With GGA-PBEsol, we obtain for rhombohedral Ba₂AuP(112̄0) surface [#166] (18.5 Å film) a surface energy of 0.6 J/m2. Calculations on orthorhombic Rh₂CuZn₃(010) surface [#65] with r²SCAN yield a surface energy of 1.7 J/m2. Calculations on the (100) surface of Ti3Pt2NiSi3 [Imm2] (8.1 Å film) with BEEF-vdW (remark: doubtful: it includes the strain energy of another functional's geometry) yield a surface energy of 2.1 J/m2. Calculations on orthorhombic RbNdZnSe₃(041) surface [#63] with r²SCAN yield a surface energy of 0.4 J/m2. With r²SCAN, we obtain for tetragonal CaMg₄Sn₂(211) surface [#136] (terminated by Mg over MgSn) a surface energy of 0.7 J/m2. With r²SCAN, we obtain for the (100) surface of LaPtAuSn2 [P21/m] a surface energy of 1.0 J/m2. Calculations on the (0001) surface of BaCa7Mn15BeP16 [P3m1] with r²SCAN (remark: may be polar) yield a surface energy of 1.5 J/m2. With r²SCAN, we obtain for orthorhombic MnCo₂B(111) surface [#62] a surface energy of 2.7 J/m2. Calculations on rhombohedral Mg₉In₁₄GeS₃₂(011̄8) surface [#160] with r²SCAN yield a surface energy of 0.5 J/m2. With MACE-MPA-0 (machine-learned potential), we obtain for hexagonal VAu₃(0001) surface [#194] (9.2 Å film) (remark: not the ground state) a surface energy of 0.9 J/m2. With r2SCAN+rVV10, we obtain for the (10-17) surface of Sr2AuTe [R-3m] a surface energy of 0.6 J/m2. With r2SCAN+U, we obtain for the (111̄) face of monoclinic BFO (BiFeO₃) [#9] a surface energy of 0.7 J/m2. With r²SCAN, we obtain for the (114) surface of AgCu2AsTe4 [I-42m] a surface energy of 0.3 J/m2. Calculations on the (001) surface of Nb4O5 [P42/nmc] (ending in 2 Nb over 5 O) with r²SCAN yield a surface energy of 2.2 J/m2. Calculations on the (010) surface of Ac2Au [Pnma] with r²SCAN yield a surface energy of 0.7 J/m2. Calculations on the (100) face of cubic tetranickel nitride (Ni₄N) [#221] with RPBE yield a surface energy of 1.3 J/m2. Calculations on cubic PdGe₃₂Si₃₁(100) surface [#215] with r²SCAN yield a surface energy of 1.2 J/m2. With r2SCAN+rVV10, we obtain for rhombohedral RbTiTe₂(112̄3) surface [#166] (remark: perhaps lowered by a distortion) a surface energy of 0.3 J/m2. Calculations on orthorhombic Ta₂NbB₂(131) surface [#65] with r²SCAN yield a surface energy of 3.2 J/m2. With r²SCAN, we obtain for tetragonal CuHg₂BS₄(100) surface [#82] (terminated by S over S) a surface energy of 0.3 J/m2. With r²SCAN, we obtain for juangodoyite Na₂Cu(CO₃)₂(102) surface (terminated by NaO over O) a surface energy of 0.4 J/m2. With r²SCAN, we obtain for cubic MnCoAs(100) surface [#216] a surface energy of 1.6 J/m2. With r²SCAN, we obtain for trigonal La₃RhSe₂(0001) surface [#164] a surface energy of 0.8 J/m2. Calculations on β-V₃S(110) surface (terminated by V over 2 V) with r²SCAN yield a surface energy of 1.7 J/m2. Calculations on hexagonal La₆AlSb₂(101̄0) surface [#189] (7.3 Å film) with GGA-PBEsol yield a surface energy of 1.0 J/m2. With r²SCAN, we obtain for monoclinic Bi₂Te₂O₅(TeO₃)₂(001) surface [#14] (terminated by O over a half layer of Te₄O₂ and O) a surface energy of 0.2 J/m2. Calculations on tetragonal Ir₃Rh₅(110) surface [#123] (9.5 Å film) with HSE (remark: doubtful: it includes the strain energy of another functional's geometry) yield a surface energy of 3.0 J/m2. Calculations on orthorhombic Mn₅Co₆Si(101) surface [#71] with r²SCAN yield a surface energy of 2.5 J/m2. Calculations on the (11-20) surface of ScInSe2 [R3m] (5.7 Å film) with HISS+SOC (remark: doubtful: it includes the strain energy of another functional's geometry) yield a surface energy of 0.5 J/m2. With r²SCAN, we obtain for hexagonal ScW₂AlB₄(0001) surface [#194] a surface energy of 2.6 J/m2. With r2SCAN+rVV10, we obtain for the (110) surface of Ba5Bi2O2 [Cc] a surface energy of 0.6 J/m2. Calculations on orthorhombic ZrNbGe(110) surface [#62] with r²SCAN yield a surface energy of 2.2 J/m2.